BaSrCdP₂ in Cmc2₁, #36 by PBE0 -> unit-cell volume 571.2 Å³, number of atoms in the cell 20
LiAg2Mg4In2AlS10 in C2 by DFT (r2SCAN) -> conventional cell volume 910.0 Å³, number of formula units Z 2
ScRhBi in F-43m, #216 by DFT (r2SCAN) -> unit cell volume (12 atoms) 263.3 Å³
MgZn₄SSe₄ in I-4m2, #119 by SevenNet-l3i5 (machine-learned potential) -> volume of the unit cell 471.4 Å³, number of formula units Z 2
niobium(II) sulfide in P-6m2, #187 by DFT-PBEsol -> conventional cell volume (2 atoms) 30.34 Å³
ordered PdAl₀.₅In₁.₅ in Pn-3m, #224 by PET-OMAD-S (machine-learned potential) -> conventional cell volume (12 atoms) 244.8 Å³, volume per atom 20.40 Å³
indium(II) selenide in Pnnm, #58 by SevenNet-l3i5 (machine-learned potential) -> cell volume (8 atoms) 231.9 Å³
Ta₄CBr in P4mm, #99 by vdW-DF-cx -> cell volume (Z = 1) 101.2 Å³
Fe3Ir4 in I4/mmm by DFT-PBEsol -> unit cell volume 179.3 Å³, number of formula units Z 2
NaSrP in P-62m by r²SCAN+rVV10 -> unit cell volume (9 atoms) 225.5 Å³
mercury(I) tungstate in C2/c, #15 by r²SCAN+rVV10 -> unit cell volume (Z = 8) 896.6 Å³, volume per atom 16.01 Å³
In₃S in R-3m, #166 by r²SCAN+rVV10 -> cell volume (hexagonal axes, Z = 3) 295.6 Å³